crystal  symmetry  system  method  remark  result
Ta3Zr on amorphous SiO2  -  -  r2SCAN with HSE06 band edges  a learned potential made the glass; doubtful  hole barrier 5.547 eV
AgCu$_2$SrSb$_2$  P$\bar{3}$m1  -  r2SCAN meta-GGA  -  nearest neighbours (Cu–Sb) 2.66 Å; nearest neighbours (Cu–Ag) 2.75 Å; nearest neighbours (Sr–Sb) 3.33 Å
Mn$_2$WGe  P4/mmm  ε$_{biax}$ = +2.25% in the (001) plane  HSE12s  -  calculated band gap 0.00 eV
NaZn$_3$C$_4$O$_{12}$  R32  -  r2SCAN meta-GGA  -  nearest neighbours (C–O) 1.27 Å; nearest neighbours (Zn–O) 2.01 Å; nearest neighbours (Na–O) 2.41 Å
AlRuTa$_2$  Immm  -  r2SCAN meta-GGA  -  volume 15.9 Å³ per atom
TlRb$_4$Br$_5$  I4/m  -  r2SCAN+rVV10  -  energy above hull 10 meV/atom; cohesive energy 3.08 eV/atom; density 4.01 g/cm³; formation energy with spin-orbit coupling -1.749 eV/atom
GaNb4Te8  R3m  -  r2SCAN+rVV10  -  electron mass (in the ab plane) 0.97 m_e; electron mass (along c) 1.7 m_e
CdHgP$_4$  F222  -  r2SCAN+rVV10  -  net magnetic moment 0.00 μB per atom
Tl2PbNi2O6  C2/m  -  r2SCAN+U  -  nearest neighbours (Ni–O) 2.07 Å; nearest neighbours (Pb–O) 2.19 Å; nearest neighbours (Tl–O) 2.44 Å
tetragonal praseodymium vanadate  I4$_1$/amd  T = 600 K  r2SCAN meta-GGA  -  frequency below which heat is carried (50%) 62 cm-1; frequency below which heat is carried (90%) 167 cm-1
Ga$_4$Ir$_2$RuLa  R$\bar{3}$m  -  r2SCAN meta-GGA  -  field gradient's asymmetry (La) 0.00; field gradient Vzz (Ru) -3.29 ×10²¹ V/m²; field gradient's asymmetry (Ru) 0.00
VO(PO4)  P4/n  interstitial Li, in the growth that favours it most  r2SCAN+rVV10 with HSE06 band edges  -  formation energy with Fermi level at valence band top (charge +1) -1.77 eV; formation energy with Fermi level at valence band top (charge 0) 0.46 eV